Simulation summary

Task: estimate the r2SCAN result for Fe₂Sb₃Te (space group Pm).
Answer: electric field gradient Vzz at Te -11.2 ×10²¹ V/m² and asymmetry parameter of the electric field gradient at Te 0.64